DFT results

Compound & Space group & Functional & E_form [eV atom⁻¹] \\
\hline
NiZr4Si & I422 & r2SCAN & -0.5 \\
ordered Mg0.5Zn0.5Pt & Cmmm & r2SCAN & -0.8 \\
CoGa7Mo8O32 & Fmm2 & r²SCAN+U & -2.0 \\
AuCuRbCl6 & P1 & r²SCAN+rVV10 & -1.0 \\